{"compound": "In₂SbTe", "space_group": "P4/mmm", "method": "r2SCAN+rVV10", "total DOS at the Fermi energy calculated with SOC [per eV per atom]": 0.31}
{"compound": "Sr₂NiIr₃As₄", "space_group": "P4̄m2", "method": "r²SCAN", "total DOS at the Fermi energy calculated with SOC [per eV per atom]": 0.49}
{"compound": "Pd4PtAu5", "space_group": "P-1", "method": "r²SCAN", "total DOS at the Fermi energy calculated with SOC [per eV per atom]": 0.64}
{"compound": "La2CuSnS5", "space_group": "Cmc21", "method": "r²SCAN", "total DOS at the Fermi energy calculated with SOC [per eV per atom]": 0.29}
{"compound": "W₇Mo₄Cr", "space_group": "P1", "method": "r²SCAN", "total DOS at the Fermi energy calculated with SOC [per eV per atom]": 0.44}
{"compound": "NiIrSn2", "space_group": "P-3m1", "method": "r²SCAN", "total DOS at the Fermi energy calculated with SOC [per eV per atom]": 0.45}
{"compound": "LiPaTiSe₄", "space_group": "Imma", "method": "r2SCAN+rVV10", "total DOS at the Fermi energy calculated with SOC [per eV per atom]": 0.40}
{"compound": "TaMnPt₁₄", "space_group": "P4/mmm", "method": "r²SCAN", "total DOS at the Fermi energy calculated with SOC [per eV per atom]": 1.00, "binding energy per atom relative to free atoms (SOC included) [eV/atom]": 5.51}
{"compound": "CaIrSi₂", "space_group": "Cmcm", "method": "r²SCAN", "total DOS at the Fermi energy calculated with SOC [per eV per atom]": 0.38, "binding energy per atom relative to free atoms (SOC included) [eV/atom]": 5.23}
{"compound": "USbSe", "space_group": "P4/nmm", "method": "r2SCAN+rVV10", "total DOS at the Fermi energy calculated with SOC [per eV per atom]": 0.51}
{"compound": "Au3Ga2Sn", "space_group": "Pmma", "method": "r²SCAN", "total DOS at the Fermi energy calculated with SOC [per eV per atom]": 0.32}
{"compound": "ordered CaIrIn₁.₅Ga₀.₅", "space_group": "Cm", "method": "r²SCAN", "total DOS at the Fermi energy calculated with SOC [per eV per atom]": 0.50}
{"compound": "Ca₃Y₂Pt₄", "space_group": "P2₁/c", "method": "r²SCAN", "total DOS at the Fermi energy calculated with SOC [per eV per atom]": 0.49, "binding energy per atom relative to free atoms (SOC included) [eV/atom]": 4.90}
{"compound": "IrTeSe₄", "space_group": "C2/m", "method": "r2SCAN+rVV10", "total DOS at the Fermi energy calculated with SOC [per eV per atom]": 0.37}
{"compound": "BaSrPdAu", "space_group": "Amm2", "method": "r²SCAN", "total DOS at the Fermi energy calculated with SOC [per eV per atom]": 0.43}
{"compound": "Ni₄RhPt", "space_group": "P4/mmm", "method": "r²SCAN", "total DOS at the Fermi energy calculated with SOC [per eV per atom]": 1.18, "binding energy per atom relative to free atoms (SOC included) [eV/atom]": 4.78}
{"compound": "SrPt2Al", "space_group": "Pnma", "method": "r²SCAN", "total DOS at the Fermi energy calculated with SOC [per eV per atom]": 0.33}
{"compound": "YSc₂MgPt₂", "space_group": "P3̄m1", "method": "r²SCAN", "total DOS at the Fermi energy calculated with SOC [per eV per atom]": 0.68, "binding energy per atom relative to free atoms (SOC included) [eV/atom]": 4.98}
{"compound": "Sc₂Hf₂N₃", "space_group": "C2/m", "method": "r²SCAN", "total DOS at the Fermi energy calculated with SOC [per eV per atom]": 0.34, "binding energy per atom relative to free atoms (SOC included) [eV/atom]": 6.69}
{"compound": "Y₄Pt₂Ag", "space_group": "R3̄m", "method": "r²SCAN", "total DOS at the Fermi energy calculated with SOC [per eV per atom]": 0.63}
{"compound": "Sr₂RhPtSn₄", "space_group": "Amm2", "method": "r²SCAN", "total DOS at the Fermi energy calculated with SOC [per eV per atom]": 0.37}
{"compound": "NbV₂Sb", "space_group": "Ama2", "method": "r²SCAN", "total DOS at the Fermi energy calculated with SOC [per eV per atom]": 0.40}
{"compound": "Ce₂SbBr₂", "space_group": "P3̄m1", "method": "r2SCAN+rVV10", "total DOS at the Fermi energy calculated with SOC [per eV per atom]": 0.97}
{"compound": "Sr₃LaBiCu₂HgO₁₀", "space_group": "P1", "method": "r2SCAN+U", "total DOS at the Fermi energy calculated with SOC [per eV per atom]": 0.10}